Q: What does DFT (r2SCAN) give for Sr2Pd3Sn4 (space group Fmmm, orthorhombic)?
A: The energy of formation is -0.61 eV/atom.